Simulation summary

[DFT (r2SCAN)] LuNb3O6 [Cm]: mean atomic volume = 12.9 Å3/atom
[DFT (r2SCAN)] Ba1 Ga5 Ni2 [Immm, #71]: C11 = 150 GPa, C12 = 56.2 GPa, C13 = 21.9 GPa, C22 = 162 GPa, C23 = 40.8 GPa, C33 = 102 GPa
[DFT (r2SCAN)] Au2 Th1 [P6/mmm, #191]: lowest E_f (antisite pair) = 2.99 eV
[DFT (r2SCAN)] silicon dioxide (SiO2) [P21/c, #14]: hole effective mass at 7 degrees from the direction perpendicular to the ab plane = 8.4 m0, hole effective mass along the b axis = 14 m0, hole band mass in a direction inclined at 7° to [100] = 35 m0
[r2SCAN+rVV10] Cr4 Cu1 Ga1 Te8 [F-43m, #216]: mean Bader charge on copper atoms = 0.25 e, mean Bader charge on gallium atoms = 0.69 e, mean Bader charge on chromium atoms = 1.02 e, mean Bader charge on tellurium atoms = -0.63 e
[a dielectric-dependent hybrid + spin-orbit coupling] PbTiO3–CaHf0.25Sn0.75O3 heterointerface (substrate: SrTiO3(001)) (remark: this method failed a lab check: barrier for electrons): CBM of CaHf0.25Sn0.75O3 relative to PbTiO3 = 1.674 eV
[r2SCAN+rVV10] K8SrTe6 [I-42m]: (V_xx − V_yy)/V_zz at the K site = 0.56, highest nuclear quadrupole resonance frequency of potassium = 0.580 MHz, principal EFG component V_zz at the Sr site = 5.73 ×10²¹ V/m², (V_xx − V_yy)/V_zz at the Sr site = 0.00
[r2SCAN+U+rVV10] Br3 Fr1 Ni1 [P63/mmc, #194]: ab-plane effective electron mass = 6.5 m0, c-axis electron effective mass = 14 m0